First-principles data

r2SCAN+U run on Mg2Co3O8 (P63mc) finished: Curie Weiss temperature = 85 K
HSE06+D3(BJ) run on InGaS2Se (Cmc21), -2.25% uniaxial strain along [010] finished: lowest optical phonon at the zone centre (negative if imaginary) = 44.61 cm⁻¹
r2SCAN+rVV10 run on Hg2Tl6Te3 (P-1) finished: interband onset = 0.42 eV, sunlight absorbed by an opaque piece = 46 %, daylight through a 10 nm film = 16 %, width of hyperbolic range = 0.00 eV, mean interband ε2 from 800 to 2500 nm = 15
r2SCAN with spin–orbit coupling run on B1 SrO, p-type conduction finished: highest power factor over relaxation time (300 K) = 55 ×10¹⁰ W/(m K² s), highest power factor over relaxation time (600 K) = 120 ×10¹⁰ W/(m K² s), highest power factor over relaxation time (900 K) = 160 ×10¹⁰ W/(m K² s)